Calculated properties

GaAl3N4 (space group Pm), (010) in-plane biaxial strain of +2% by PBEsol → static k value 9
CsKTeS2 (space group Cmc2_1) by r2SCAN+rVV10 → static k value 9
rubidium hexafluoroplatinate(IV) (space group P-3m1) by PBE → static k value 7
Li3Al3SiCl16 (space group P-43n) by r2SCAN → static k value 4